CaIn4 (space group Imma); r²SCAN; atomization energy per atom 2.66 eV/atom; total DOS at the Fermi energy 0.44 per eV per atom; bare Sommerfeld coefficient 5.15 mJ/(mol K²); density ρ 6.37 g cm⁻³
LiSrPu2N4 (space group Cmcm); r²SCAN; hull distance 0.0 meV atom⁻¹; atomization energy per atom 4.85 eV/atom; total DOS at the Fermi energy 0.20 per eV per atom; bare Sommerfeld coefficient 3.84 mJ/(mol K²); density ρ 9.27 g cm⁻³; spin-orbit-corrected formation energy per atom -1.271 eV/atom
Zn7Ga6 (space group R-3m); r²SCAN; hull distance 115 meV atom⁻¹; atomization energy per atom 1.99 eV/atom; total DOS at the Fermi energy 0.31 per eV per atom; bare Sommerfeld coefficient 9.4 mJ/(mol K²); density ρ 6.85 g cm⁻³
Gd3CuSiS7 (space group P63); r²SCAN; constant-volume heat capacity at 50 K 72 J/(mol K); constant-volume heat capacity at 100 K 158 J/(mol K); constant-volume heat capacity at 200 K 239 J/(mol K); constant-volume heat capacity at 298 K 268 J/(mol K); constant-volume heat capacity at 600 K 290 J/(mol K); constant-volume heat capacity at 1000 K 296 J/(mol K)